{"formula": "Zn6Pt5Pd", "sg": "P2/m, No. 10", "xc": "DFT (r2SCAN)", "energy above the convex hull [meV atom⁻¹]": 0.0, "cohesive energy [eV atom⁻¹]": 4.07, "D(E_F) [per eV per atom]": 0.19, "γ_bare [mJ/(mol K²)]": 5.3, "density [g/cm^3]": 14.46, "heat of formation with spin-orbit effects included [eV atom⁻¹]": -0.603}
{"formula": "CuAg2F5", "sg": "Pbam, No. 55", "xc": "DFT (r2SCAN)", "energy above the convex hull [meV atom⁻¹]": 31, "cohesive energy [eV atom⁻¹]": 3.22, "D(E_F) [per eV per atom]": 0.51, "γ_bare [mJ/(mol K²)]": 9.52, "density [g/cm^3]": 6.34}
{"formula": "Ba4Al3TiO20P4F4", "sg": "P-1, No. 2", "xc": "DFT (r2SCAN)", "energy above the convex hull [meV atom⁻¹]": 78, "cohesive energy [eV atom⁻¹]": 5.73, "D(E_F) [per eV per atom]": 0.07, "γ_bare [mJ/(mol K²)]": 6.1, "density [g/cm^3]": 4.41}
{"formula": "amorphous Hf40Ta35Si25 oxide", "xc": "r2SCAN+rVV10", "remark": "a learned potential made the glass", "vibrational entropy (300 K) [k_B per atom]": 2.27, "zero-point energy (ZPE) [meV atom⁻¹]": 78.2}
{"formula": "CaCsF3", "sg": "Pm-3m, No. 221", "xc": "a learned potential, quasi-harmonic to first order, at constant pressure, on a structure that the potential relaxed and DFT didn't", "C_p at 300 K (MLIP) [J/(mol K)]": 115.5}
{"formula": "LaInPO", "sg": "R-3m", "xc": "DFT (r2SCAN)", "heat capacity at constant volume (50 K) [J/(mol K)]": 24.8, "heat capacity at constant volume (100 K) [J/(mol K)]": 52.8, "heat capacity at constant volume (200 K) [J/(mol K)]": 80.4, "heat capacity at constant volume (298 K) [J/(mol K)]": 90.0, "heat capacity at constant volume (600 K) [J/(mol K)]": 97.2, "heat capacity at constant volume (1000 K) [J/(mol K)]": 98.8}
{"formula": "AuFe2V2", "sg": "P4/mbm, No. 127", "xc": "DFT (r2SCAN)", "energy above the convex hull [meV atom⁻¹]": 226, "cohesive energy [eV atom⁻¹]": 4.33, "D(E_F) [per eV per atom]": 0.68, "γ_bare [mJ/(mol K²)]": 8.00, "density [g/cm^3]": 9.97, "heat of formation with spin-orbit effects included [eV atom⁻¹]": 0.077}
{"formula": "AuPt2Ni2Sc", "sg": "Imm2, No. 44", "case": "(001) in-plane biaxial strain of +0.8%", "xc": "PBEsol+DMFT", "electronic specific-heat coefficient γ [mJ/(mol K²)]": 18.966}
{"formula": "Y4ScIn3", "sg": "R-3m", "xc": "DFT (r2SCAN)", "energy above the convex hull [meV atom⁻¹]": 92, "cohesive energy [eV atom⁻¹]": 3.93, "D(E_F) [per eV per atom]": 0.73, "γ_bare [mJ/(mol K²)]": 13.76, "density [g/cm^3]": 5.68}
{"formula": "Tb11CdAuGe8Si3O42", "sg": "C2/m", "xc": "r2SCAN, harmonic", "lattice vibrational entropy (r2SCAN, T = 298 K) [J/(mol K)]": 1175, "ω_max(Γ) (r2SCAN, no LO-TO splitting) [cm⁻¹]": 771, "most negative vibrational frequency with the r2SCAN meta-GGA (0 if all frequencies are real) [cm⁻¹]": 0, "lowest optical phonon frequency ω_opt(Γ) in r2SCAN (< 0 if imaginary) [cm⁻¹]": 20, "centre of gravity of the r²SCAN vibrational density of states [cm⁻¹]": 388, "ZPVE (r²SCAN) [meV atom⁻¹]": 72.2}
{"formula": "amorphous Nb92La8 oxide", "xc": "r2SCAN+rVV10", "remark": "a learned potential made the glass", "vibrational entropy (300 K) [k_B per atom]": 2.41, "zero-point energy (ZPE) [meV atom⁻¹]": 70.6}
{"formula": "Pt7RhNi4", "sg": "P-1, No. 2", "xc": "DFT (r2SCAN)", "energy above the convex hull [meV atom⁻¹]": 37, "cohesive energy [eV atom⁻¹]": 5.40, "D(E_F) [per eV per atom]": 0.87, "γ_bare [mJ/(mol K²)]": 24.6, "density [g/cm^3]": 16.99, "heat of formation with spin-orbit effects included [eV atom⁻¹]": -0.071}